Computed values

We ran r2SCAN on SrPtRuO6 (P312) and found that its logarithmic derivative of the magnetic moment with respect to volume is 0.14 and its bulk modulus (K) is 90.2 GPa.
When S-site Br (BrS) in bismuth aluminum sulfide BiAl2S4 (No. 126) (at the chemical potential limit most favorable to the defect) is calculated with r²SCAN with HSE06 band edges, the defect formation energy at the valence band maximum (q = +1) is -0.96 eV, the defect formation energy at the valence band maximum (q = 0) is 1.34 eV and the defect formation energy at the valence band maximum (q = -1) is 4.14 eV.
When the magnesium manganese nitride Mg3MnN3 (No. 63) is calculated with r2SCAN, the V_zz(Mn) is 4.59 ×10²¹ V/m², the Mn quadrupolar asymmetry parameter η_Q is 0.04, the size of the Mn NMR quadrupolar coupling C_Q is 36.6 MHz and the highest-frequency Mn NQR line is 11.0 MHz.
When the sodium iridium chloride Na3IrCl7 (No. 8) is calculated with r²SCAN+rVV10, the volume per atom is 27 Å³/atom.